DFT results

lutetium copper oxide (LuCuO3) [Pnma]
functional: r2SCAN+U+rVV10 with independent particles and r2SCAN+U+rVV10's gap
spread in the absorption edge across light polarizations: 0.05 eV
high-frequency dielectric constant ε_∞ in the independent-particle approximation: 11.03

ilmenite-type magnesium metastannate [R-3], gap: HSE06, wavelength: 589, thickness: 500
functional: r2SCAN with independent particles and HSE06's gap
spread in the absorption edge across light polarizations: 0.01 eV
α at λ = 589 nm: 0.00 per μm
photovoltaic efficiency limit for an absorber thickness of 500 nm: 0.0 %
high-frequency dielectric constant ε_∞ in the independent-particle approximation: 3.40
Abbe number: 41.5